Computed values

## Nb6AlSn (#200)
PBEsol results
volume of the conventional unit cell: 140.5 Å³
number of formula units Z: 1

## Cd4Hg4S7Se (#156)
PET-OMAD-S (machine-learned potential) results
volume of the conventional unit cell: 406.9 Å³
number of formula units Z: 1
volume per atom: 25.43 Å³